Cr2SeS3 [P3m1], (0001) surface, ending in S over Cr and Se, from the bulk band edges by r2SCAN+rVV10 => surface electron affinity 6.1 eV